DFT results

At the vdW-DF2 level, cubic indium germanate shows a cell volume V of 1019 Å³ and a number of atoms in the cell of 88.

According to r2SCAN meta-GGA, barium azide in P2_1/m has a cell volume V of 227.5 Å³, a number of atoms in the cell of 14 and a volume per atom of 16.25 Å³.

According to r2SCAN+U, Ca3CoIrO6 (calcium cobalt iridium oxide) in C2/c has a cell volume V of 529.3 Å³, a number of formula units Z of 4 and a volume per atom of 12.03 Å³.

According to MEAM (force field), CrCo5 intermetallic in C2/m has a cell volume V (12 atoms) of 133.1 Å³.

At the r2SCAN meta-GGA level, Sc5AgS8 (scandium silver sulfide) in F-43m shows a cell volume V (56 atoms) of 1235 Å³ and a volume per atom of 22.06 Å³.

According to r2SCAN meta-GGA, YHf2TaO8 in I-4m2 has a cell volume V (24 atoms) of 324.3 Å³ and a volume per atom of 13.51 Å³.

At the PET-OMat-S (machine-learned potential) level, B-type scandium oxide in C2/m shows a cell volume V (Z = 6) of 340.8 Å³.

According to PW91, D022 TaAl3 in I4/mmm has a cell volume V of 127.9 Å³, a number of atoms in the cell of 8 and a volume per atom of 15.98 Å³.

According to r2SCAN meta-GGA, MnPdGe (manganese palladium germanide) in P-62m has a cell volume V (9 atoms) of 138.5 Å³.

At the r2SCAN meta-GGA level, Y2P4O13 in C2/c shows a cell volume V of 1108 Å³ and a number of atoms in the cell of 76.

According to PBEsol+D3(BJ), cadmium chloride in R-3m has a cell volume V (hexagonal axes) of 211.2 Å³, a number of formula units Z of 3 and a volume per atom of 23.46 Å³.

At the GGA-PBE level, WCu intermetallic in Pm-3m shows a cell volume V (2 atoms) of 28.01 Å³.

At the PET-OMat-S (machine-learned potential) level, HfZrTi2O8 (hafnium zirconium titanium oxide) in P2 shows a cell volume V (12 atoms) of 156.6 Å³ and a volume per atom of 13.05 Å³.

At the HSE06 hybrid DFT level, CeNiSi4 (cerium nickel silicide) in Cmcm shows a cell volume V (24 atoms) of 382.2 Å³ and a volume per atom of 15.92 Å³.

At the GGA-PBEsol level, SrCuGaP2 (strontium copper gallium phosphide) in I-4m2 shows a cell volume V (10 atoms) of 186.5 Å³.

According to r2SCAN meta-GGA, KRbIF2 in I4/mmm has a cell volume V (20 atoms) of 512.4 Å³ and a volume per atom of 25.62 Å³.